Simulation summary

r²SCAN gives Al2SnO5 (space group Cmcm) a bulk modulus of 187 GPa.
r²SCAN gives Hg3MgS2Se2 (space group Cmm2, no. 35) a hole effective mass mh* harmonically averaged over directions of 0.179 m_0.
r²SCAN predicts that In5N2PAs2 (space group R3m, no. 160) ((0001) biaxial strain, ε = +0.8%) has a lowest ω_opt(Γ) (< 0 if imaginary) of 33.61 1/cm.
r²SCAN predicts that Sr2CaPt (space group Pnma, no. 62) has a Ca–Pt nearest-neighbor distance of 2.87 Å and a Sr–Pt nearest-neighbor distance of 3.14 Å.
HSE06 with spin–orbit coupling predicts that Ca2Sb2O2Se3 (space group C2/m) has a Seebeck coefficient S of the undoped material at 900 K of -12 μV K⁻¹.
HSE predicts that Nb9VO25 (space group I-4, no. 82) has a theoretical minimum direct band gap of 3.72 eV and a theoretical E_gap with SO coupling of 3.51 eV.
r²SCAN predicts that HgMg3S3Te (space group R3m, no. 160) has a bulk modulus of 52 GPa.
r2SCAN+rVV10 predicts that the TaSe5(041) surface (space group Cmcm, no. 63) (top layer Se, then Se, Se, Ta, Se, 2 Se, Se and 2 Se) has an electron work function of 4.44 eV.
HSE predicts that Sr3MnBr8 (space group C222, no. 21) has a max. abs. magnetic moment per Mn atom (within atomic spheres) of 4.58 μ_B.
r2SCAN+D3(BJ) predicts that C12H12Cl4N2Pd (space group P-1, no. 2) has a lattice parameter a of 6.748 Å, a unit cell dimension b of 7.095 Å, a ρ of 2.036 g cm⁻³ and an average distance from each atom to its closest neighbor of 1.296 Å.
HSE12 gives MgTiAg4 (space group Cmmm, no. 65) (uniaxial [100] strain of -1.5%) a V/N of 17.1 Å3/atom.
r²SCAN gives a-(ZnO)0.87(Ga2O3)0.13 (remark: a learned potential made the glass) a static relative permittivity εr of 11.613.